We ran mBEEF on the (001) surface plane of iridium bismuth phosphide IrBiP (P21/c, no. 14) (11.7-Å-thick slab) and found that its calculated band gap E_g is 0.0 eV.